DFT results

DFT (r2SCAN) predicts that Sc2Pd9Ag in P4/mmm has an energy above hull (E_hull) of 18 meV/atom, a cohesive energy (E_coh) of 4.57 eV/atom, a N(EF) of 0.85 per eV per atom, a bare electronic specific heat coefficient γ of 24.0 mJ/(mol K²) and a ρ of 10.23 g cm⁻³. r2SCAN, harmonic, at constant volume predicts that Cu2GeS3 in Imm2 has a constant-volume heat capacity at 298 K (r2SCAN, harmonic approximation) of 135.6 J/(mol K). Measurements on Cu2GeS3 (high-temperature, F-43m) find a heat capacity of 151 J/(mol K) (300 K). DFT (r2SCAN) gives YbNi2Si2 in I4/mmm an energy above hull (E_hull) of 0.0 meV/atom, a cohesive energy (E_coh) of 4.91 eV/atom, a N(EF) of 1.10 per eV per atom, a bare electronic specific heat coefficient γ of 12.90 mJ/(mol K²), a ρ of 7.85 g cm⁻³ and a ΔHf (incl. SOC) of -0.787 eV/atom. PBEsol+DMFT predicts that NbAuAg in Cmme has an electronic specific heat coefficient Cel/T of 3.513 mJ/(mol K²).